First-principles data

According to r2SCAN meta-GGA, CaPt2GaGe (space group P4/nmm) has a mean Bader charge on calcium atoms of 1.46 e, a mean Bader charge on platinum atoms of -1.15 e, a mean Bader charge on gallium atoms of 0.52 e and a mean Bader charge on germanium atoms of 0.32 e.
According to r2SCAN+rVV10, monoclinic ordered Sb2Te1.5Se1.5 (space group Cm) has a mean Bader charge on antimony atoms of 0.79 e, a mean Bader charge on tellurium atoms of -0.34 e and a mean Bader charge on selenium atoms of -0.71 e.
At the r2SCAN meta-GGA level, triclinic TlAg2AuF8 (space group P-1) shows a mean Bader charge on thallium atoms of 1.92 e, a mean Bader charge on silver atoms of 0.88 e, a mean Bader charge on gold atoms of 1.47 e and a mean Bader charge on fluorine atoms of -0.64 e.
At the r2SCAN+rVV10 level, trigonal YAgSnCl6 (space group P-31c) shows a mean Bader charge on silver atoms of 0.63 e, a mean Bader charge on yttrium atoms of 2.19 e, a mean Bader charge on tin atoms of 1.40 e and a mean Bader charge on chlorine atoms of -0.70 e.
At the r2SCAN meta-GGA level, trigonal V10Si6N (space group P-31m) shows a mean Bader charge on vanadium atoms of 0.92 e, a mean Bader charge on silicon atoms of -1.25 e and a mean Bader charge on nitrogen atoms of -1.68 e.
According to r2SCAN meta-GGA, triclinic Au6ZnGa (space group P-1) has a mean Bader charge on gold atoms of -0.25 e, a mean Bader charge on zinc atoms of 0.67 e and a mean Bader charge on gallium atoms of 0.81 e.
At the r2SCAN meta-GGA level, cubic In7Sb (space group Fm-3m) shows a mean Bader charge on indium atoms of 0.07 e and a mean Bader charge on antimony atoms of -0.52 e.
At the r2SCAN meta-GGA level, hexagonal Ba2(NO3)(OH)3 (space group P-62m) shows a mean Bader charge on barium atoms of 1.63 e, a mean Bader charge on nitrogen atoms of 0.89 e, a mean Bader charge on hydrogen atoms of 0.53 e and a mean Bader charge on oxygen atoms of -0.96 e.
According to r2SCAN+rVV10, C5H5ClN2 (space group P21/c) has a mean Bader charge on carbon atoms of 0.34 e, a mean Bader charge on hydrogen atoms of 0.24 e, a mean Bader charge on nitrogen atoms of -1.31 e and a mean Bader charge on chlorine atoms of -0.26 e.
According to r2SCAN meta-GGA, HfPd6Au2 (space group P42/mnm) has a mean Bader charge on hafnium atoms of 1.93 e, a mean Bader charge on palladium atoms of -0.19 e and a mean Bader charge on gold atoms of -0.40 e.
At the r2SCAN meta-GGA level, tetragonal Zr4FeCo3 (space group I4/mmm) shows a mean Bader charge on zirconium atoms of 1.33 e, a mean Bader charge on iron atoms of -1.34 e and a mean Bader charge on cobalt atoms of -1.33 e.
According to r2SCAN+rVV10, rhombohedral BaPb2(CO3)2F2 (space group R-3m) has a mean Bader charge on barium atoms of 1.74 e, a mean Bader charge on lead atoms of 1.48 e, a mean Bader charge on carbon atoms of 2.35 e, a mean Bader charge on oxygen atoms of -1.30 e and a mean Bader charge on fluorine atoms of -0.79 e.
According to r2SCAN meta-GGA, tetragonal Mn4FeNi15 (space group P4/mmm) has a mean Bader charge on manganese atoms of 0.68 e, a mean Bader charge on iron atoms of 0.52 e and a mean Bader charge on nickel atoms of -0.22 e.
At the r2SCAN meta-GGA level, orthorhombic Cu6ZnAl5 (space group Immm) shows a mean Bader charge on copper atoms of -1.29 e, a mean Bader charge on zinc atoms of 0.13 e and a mean Bader charge on aluminum atoms of 1.52 e.
At the r2SCAN meta-GGA level, orthorhombic MnFe14Co (space group Cmmm) shows a mean Bader charge on manganese atoms of 0.27 e, a mean Bader charge on iron atoms of 0.00 e and a mean Bader charge on cobalt atoms of -0.30 e.
According to r2SCAN+rVV10, ZrTa2Se6 (space group C2/m) has a mean Bader charge on zirconium atoms of 1.92 e, a mean Bader charge on tantalum atoms of 1.76 e and a mean Bader charge on selenium atoms of -0.91 e.
According to r2SCAN+rVV10, monoclinic Mn2NbSe6 (space group C2/m) has a mean Bader charge on manganese atoms of 1.15 e, a mean Bader charge on niobium atoms of 1.72 e and a mean Bader charge on selenium atoms of -0.67 e.
At the r2SCAN+rVV10 level, monoclinic CsCuHfTe2Se (space group P21/m) shows a mean Bader charge on cesium atoms of 0.77 e, a mean Bader charge on copper atoms of 0.18 e, a mean Bader charge on hafnium atoms of 1.96 e, a mean Bader charge on tellurium atoms of -0.87 e and a mean Bader charge on selenium atoms of -1.17 e.
According to r2SCAN meta-GGA, orthorhombic LaNi3Cu (space group Imma) has a mean Bader charge on lanthanum atoms of 1.49 e, a mean Bader charge on nickel atoms of -0.40 e and a mean Bader charge on copper atoms of -0.31 e.
At the r2SCAN+rVV10 level, rhombohedral Cs3Pu3SbS8 (space group R-3m) shows a mean Bader charge on cesium atoms of 0.81 e, a mean Bader charge on plutonium atoms of 1.89 e, a mean Bader charge on antimony atoms of 1.30 e and a mean Bader charge on sulfur atoms of -1.17 e.
According to r2SCAN+rVV10, Cs3Pu2HfTe6 (space group C2/m) has a mean Bader charge on cesium atoms of 0.75 e, a mean Bader charge on plutonium atoms of 1.52 e, a mean Bader charge on hafnium atoms of 1.88 e and a mean Bader charge on tellurium atoms of -1.19 e.
At the r2SCAN+rVV10 level, TlAgScCl5 (space group C2/c) shows a mean Bader charge on thallium atoms of 0.78 e, a mean Bader charge on silver atoms of 0.61 e, a mean Bader charge on scandium atoms of 2.02 e and a mean Bader charge on chlorine atoms of -0.68 e.
At the r2SCAN meta-GGA level, tetragonal Mn2Rh5CuB2 (space group P4/mbm) shows a mean Bader charge on manganese atoms of 0.97 e, a mean Bader charge on rhodium atoms of -0.43 e, a mean Bader charge on copper atoms of 0.07 e and a mean Bader charge on boron atoms of 0.08 e.
At the r2SCAN+U+rVV10 level, triclinic KCu2HfBr8 (space group P-1) shows a mean Bader charge on potassium atoms of 0.86 e, a mean Bader charge on copper atoms of 0.68 e, a mean Bader charge on hafnium atoms of 2.32 e and a mean Bader charge on bromine atoms of -0.57 e.